First-principles data

formula & symmetry & method & result \\
\hline
La$_{2}$Al$_{3}$Sn$_{3}$ & Pmmm & r2SCAN & electrons per atom (filled shells, La 5d) 2.6; band centre from the Fermi level (filled shells, La 5d) -2.50 eV; electrons per atom (filled shells, La 4f) 0.2; band centre from the Fermi level (filled shells, La 4f) -1.14 eV; electrons per atom (filled shells, Al 3p) 1.8; band centre from the Fermi level (filled shells, Al 3p) -2.95 eV \\
AcRh$_{3}$Sn$_{2}$ & P6/mmm & r2SCAN & electrons per atom (filled shells, Ac 6d) 2.1; band centre from the Fermi level (filled shells, Ac 6d) -3.05 eV; electrons per atom (filled shells, Ac 5f) 0.5; band centre from the Fermi level (filled shells, Ac 5f) -2.92 eV; electrons per atom (filled shells, Rh 4d) 8.4; band centre from the Fermi level (filled shells, Rh 4d) -2.40 eV \\
MgV$_{3}$O(PO$_{4}$)$_{3}$ & P2$_{1}$/m & r2SCAN+U & electrons per atom (filled shells, V 3d) 3.1; band centre from the valence band top (filled shells, V 3d) -2.64 eV; electrons per atom (filled shells, P 3p) 1.0; band centre from the valence band top (filled shells, P 3p) -7.36 eV; electrons per atom (filled shells, O 2p) 5.1; band centre from the valence band top (filled shells, O 2p) -5.07 eV \\
KMoF$_{4}$ & P$\bar{1}$ & r2SCAN+U & electrons per atom (filled shells, K 3p) 6.0; band centre from the valence band top (filled shells, K 3p) -12.12 eV; electrons per atom (filled shells, Mo 4d) 3.8; band centre from the valence band top (filled shells, Mo 4d) -2.70 eV; electrons per atom (filled shells, F 2p) 5.6; band centre from the valence band top (filled shells, F 2p) -4.43 eV \\
CsZnBe$_{3}$F$_{9}$ & P$\bar{6}$c2 & r2SCAN & electrons per atom (filled shells, Cs 5p) 5.9; band centre from the valence band top (filled shells, Cs 5p) -4.26 eV; electrons per atom (filled shells, Zn 3d) 10; band centre from the valence band top (filled shells, Zn 3d) -2.00 eV; electrons per atom (filled shells, F 2p) 5.7; band centre from the valence band top (filled shells, F 2p) -2.30 eV \\
C$_{18}$H$_{24}$CuN$_{6}$O$_{6}$ & P$\bar{1}$ & r2SCAN+rVV10 & electrons per atom (filled shells, N 2p) 3.9; band centre from the valence band top (filled shells, N 2p) -5.34 eV; electrons per atom (filled shells, H 1s) 0.6; band centre from the valence band top (filled shells, H 1s) -6.54 eV; electrons per atom (filled shells, Cu 3d) 9.3; band centre from the valence band top (filled shells, Cu 3d) -2.69 eV \\
La4RhGa12 & Im-3m & r2SCAN & electrons per atom (filled shells, La 5d) 2.5; band centre from the Fermi level (filled shells, La 5d) -2.44 eV; electrons per atom (filled shells, La 4f) 0.2; band centre from the Fermi level (filled shells, La 4f) -1.42 eV; electrons per atom (filled shells, Rh 4d) 8.3; band centre from the Fermi level (filled shells, Rh 4d) -2.33 eV \\
Sn6PSe3S2 & C2/m & r2SCAN+rVV10 & electrons per atom (filled shells, Sn 5s) 1.8; band centre from the Fermi level (filled shells, Sn 5s) -6.05 eV; electrons per atom (filled shells, Sn 5p) 1.8; electrons per atom (filled shells, P 3p) 3.8; band centre from the Fermi level (filled shells, P 3p) -3.36 eV; electrons per atom (filled shells, Se 4p) 4.5 \\
MnPt$_{5}$Zn$_{4}$ & P4/mmm & r2SCAN & electrons per atom (filled shells, Mn 3d) 5.5; band centre from the Fermi level (filled shells, Mn 3d) -3.25 eV; electrons per atom (filled shells, Pt 5d) 9.3; band centre from the Fermi level (filled shells, Pt 5d) -3.40 eV; electrons per atom (filled shells, Zn 3d) 10; band centre from the Fermi level (filled shells, Zn 3d) -7.39 eV \\
GdNiSi2 & Cmcm & r2SCAN & electrons per atom (filled shells, Gd 5d) 2.4; band centre from the Fermi level (filled shells, Gd 5d) -2.96 eV; electrons per atom (filled shells, Gd 4f) 7.1; band centre from the Fermi level (filled shells, Gd 4f) -5.03 eV; electrons per atom (filled shells, Ni 3d) 8.9; band centre from the Fermi level (filled shells, Ni 3d) -2.64 eV \\
NbRhIrPt & Pmmm & r2SCAN & electrons per atom (filled shells, Nb 4d) 4.0; band centre from the Fermi level (filled shells, Nb 4d) -3.83 eV; electrons per atom (filled shells, Rh 4d) 8.2; band centre from the Fermi level (filled shells, Rh 4d) -3.23 eV; electrons per atom (filled shells, Ir 5d) 7.9; band centre from the Fermi level (filled shells, Ir 5d) -3.50 eV \\
Tl$_{4}$VCl$_{6}$ & P4/mnc & r2SCAN+U+rVV10 & electrons per atom (filled shells, Tl 6s) 1.9; band centre from the valence band top (filled shells, Tl 6s) -4.34 eV; electrons per atom (filled shells, Tl 6p) 0.8; electrons per atom (filled shells, V 3d) 3.6; band centre from the valence band top (filled shells, V 3d) -0.79 eV; electrons per atom (filled shells, Cl 3p) 5.5 \\